Simulation summary

r2SCAN gives SnGaCa₂ (space group Amm2) a R at λ = 450 nm of 47 %, a R at λ = 550 nm of 42 %, a R at λ = 633 nm of 51 % and a R at λ = 650 nm of 51 %. r2SCAN gives Na₂ZnCl₄ (sodium tetrachlorozincate) (space group Pnma) a mean atoms-in-molecules (AIM) charge on Na of 0.89 e, a mean atoms-in-molecules (AIM) charge on Zn of 1.17 e and a mean atoms-in-molecules (AIM) charge on Cl of -0.74 e. r2SCAN predicts that a configurationally random alloy of ZnTi₀.₅Ge₀.₅O₃ (space group R3̄) has a formation energy per atom of -2.19 eV/atom. AM05 predicts that antiperovskite AlLu₃C has an average volume per atom of 20.6 Å3/atom. r2SCAN gives RhIr (space group P-3m1) a 300 K lattice-scattering resistivity in the basal plane of 11.96 μΩ·cm, a phonon-limited resistivity along the c axis at room temperature of 7.967 μΩ·cm, an e-ph coupling constant of 0.602 and a conduction-electron mean free path at room temperature of 4.319 nm. r2SCAN+rVV10 predicts that Fm-3m Rh(111) on P21/m V2O5(001) (remark: this method failed a lab check: work of separation) has a work of interfacial separation of 1.10 J/m². r2SCAN+rVV10 predicts that CrTeSe₄ (space group C2/m) has an exfoliation energy per unit area of 18.9 meV/Å^2, an E_exfol/atom of 77 meV atom⁻¹, an exfoliation energy E_exf referenced to a more stable stacking sequence of 20.1 meV/Å^2, a single-layer electronic density of states at the Fermi energy of 0.22 per eV per atom and a VB–CB overlap (monolayer) of 0.22 eV. r2SCAN+rVV10 gives Ag₃Cs₃Sb₂ (space group R3̄m) a computed band-gap energy of 1.48 eV. PBEsol+DMFT at 600 K with a fixed double counting, paramagnetic gives Ca3CuNi2N3 (space group Cccm) (double counting: fixed, bands: pbesol, kelvin: 600) a DMFT bandgap Eg in the PM phase of 0.0 eV, a m*/m_DFT from DMFT of 2.48, a DMFT electronic specific heat coefficient per formula unit of 45.0 mJ/(mol K²), a largest dynamically screened local magnetic moment along a single axis in the paramagnetic phase (DMFT) of 0.51 μ_B and a max. local √⟨m_z²⟩ (DMFT) of 1.09 μ_B. r2SCAN predicts that α-GaO(OH) (space group Pnma) (remark: without LO-TO splitting) has a highest-frequency Γ mode without LO–TO splitting of 3104 1/cm. r2SCAN predicts that Co₃U₂Si (space group P6₃/mmc) has a real part of the relative permittivity at 633 nm of 2.2 and an ε″(633 nm) of 39. r2SCAN shifted to the HSE06 gap gives ZrCeN₂Te (space group P2₁/m) a computed optical absorption onset relative to Eg of 0.06 eV, a direct absorption onset at α = 10 μm⁻¹ of 1.77 eV, an α_dir(589 nm) of 19 per μm and a η_max of an ideal 0.5 μm thick solar cell (direct transitions only) of 30.8 %. r2SCAN predicts that AuNi₃Ca₂ (space group R3̄m) has a volumetric mass density of 7.611 g/cc, a mean nearest-neighbor separation of 2.724 Å, an a-axis lattice constant of 5.131 Å, a lattice parameter c of 13.01 Å and a mean Ni-site bond distance (CN = 6) of 2.586 Å. r2SCAN with spin–orbit coupling predicts that electron carriers in CoPSe (cobalt phosphoselenide) (space group Pbca) (remark: The undoped crystal's own electrons and holes change the coefficient by 10 μV/K or more up to 10¹⁹ per cm³ at 900 K, and the second set's often at heavier doping and lower temperature too. Those values hang on the gap, and on giving electrons and holes the same relaxation time. r2SCAN usually makes a gap too narrow) has a maximum S²σ/τ at room temperature for abs(S) ≥ 100 μV/K of 12 ×10¹⁰ W/(m K² s). HSE06 predicts that VMnCa₂O₆ (space group P1̄) has a computed band-gap energy of 1.21 eV. r2SCAN predicts that the Nb₃MnSe₆(101̄1) surface (space group P6₃22) (Se termination above Nb and Se) has an average surface energy of 1.07 J/m² and a directionally averaged mean tensile surface stress f of 0.2 N/m.